Simulation summary

Ti4Ge2SnPb (space group P2/m, no. 10)
functional: r²SCAN+SOC
conventional cell volume: 156.5 Å³
number of atoms in the cell: 8

Hf4Al3 (space group P6/mmm)
functional: r2SCAN
conventional cell volume (7 atoms): 132.7 Å³